First-principles data

PBEsol predicts that MnFeCo6 [P4/mmm] (-1.6% biaxial strain in the (110) plane) (remark: doubtful) has a density of states within about 0.2 eV of the Fermi level of 1.298 states/eV per atom, a spin polarisation near the Fermi level of -31.56 %, a largest spin moment on one atom of 2.429 μB, an energy relative to the unstrained cell of 8.240 meV/atom and a mean in-plane stress, positive in tension of -7.841 GPa.